Simulation summary

r²SCAN predicts that Ba$_6$Ti$_3$Te$_2$O$_{18}$ (Imm2) has a bulk modulus B$_0$ of 83 GPa.

r2SCAN+U predicts that Li$_4$Ni$_3$Ti$_3$Sb$_2$O$_{16}$ (C2/m) has a V/N of 10.8 A^3/atom.

r²SCAN gives CaPdZnSi$_2$ (I$\bar{4}$m2) a Re(ε) at 633 nm of 3.0 and an ε$_2$ at 633 nm of 10.

r²SCAN gives Fe$_2$PdNi (I4/mmm) a V/N of 12.5 A^3/atom.